{"formula": "Mn5B2", "sg": "C2/c, no. 15", "case": "+2% [010] uniaxial strain", "xc": "PBEsol+DMFT", "electronic heat capacity coefficient γ [mJ/(mol K²)]": 37.401}